Simulation summary

formula, space group, functional, result
PrRhS3, Cmcm, r2SCAN, cell volume 383.4 Å³; number of atoms in the cell 20
UHf3C4, Cmmm, r2SCAN, cell volume (Z = 2) 211.7 Å³
Li2MoO3(TeO3), P21/c, r2SCAN, cell volume (Z = 4) 488.8 Å³
AgNiAuO4, Imma, r²SCAN+U, cell volume (28 atoms) 346.6 Å³; volume per atom 12.38 Å³
Li2HgSiS2Se2, Aem2, PET-OMat-S (machine-learned potential), cell volume 742.9 Å³; number of formula units Z 4
AlNbO4, I41md, PBEsol, cell volume (Z = 4) 247.1 Å³
MoAs, P-6m2, PBEsol, cell volume 31.70 Å³; number of atoms in the cell 2
CeNiHg, P-62m, r2SCAN, cell volume 182.7 Å³; number of formula units Z 3; volume per atom 20.31 Å³
WSn2NbS8, P3m1, LDA, cell volume 230.2 Å³; number of formula units Z 1
K3Cu2FeO4, P42/n, r2SCAN, cell volume 388.4 Å³; number of atoms in the cell 20
BaBiO2Br, I4mm, PBEsol, cell volume (10 atoms) 221.5 Å³
AgHgPO4, Pc, r2SCAN, cell volume (Z = 2) 218.6 Å³; volume per atom 15.61 Å³